Calculated properties

spinel NiRh₂S₄(111) surface, terminated by a half layer of Rh over Ni by r²SCAN -> shift of the outer Rh atoms toward the vacuum, relative to the slab midplane -0.13 Å
beta-yttrium disilicate(111) surface, terminated by O over YO by r²SCAN -> shift of the outer O atoms toward the vacuum, relative to the slab midplane -0.28 Å
Sr₂ZnSbN(001) surface (P2₁/m), terminated by Sr over Sb by r2SCAN+rVV10 -> shift of the outer Sr atoms toward the vacuum, relative to the slab midplane -0.14 Å
LiScS₂(101̄1) surface (R3̄m), terminated by a half layer of Li over S by r²SCAN -> shift of the outer Li atoms toward the vacuum, relative to the slab midplane -0.46 Å
La₆IrO₁₂(112̄0) surface (R3̄), terminated by La over O by r²SCAN -> shift of the outer La atoms toward the vacuum, relative to the slab midplane -0.16 Å
Ba₃Sc₂O₅S(112) surface (P4/mmm), terminated by Sc over Ba by r²SCAN -> shift of the outer Sc atoms toward the vacuum, relative to the slab midplane -0.24 Å
ordered TiGe₀.₅Si₀.₅(100) surface (P2₁/m), terminated by Ti over Ge by r²SCAN -> shift of the outer Ti atoms toward the vacuum, relative to the slab midplane -0.22 Å
SnTaS₂(101̄0) surface (P6₃/mmc), terminated by Ta over Sn₂S₄ by r²SCAN -> shift of the outer Ta atoms toward the vacuum, relative to the slab midplane -0.03 Å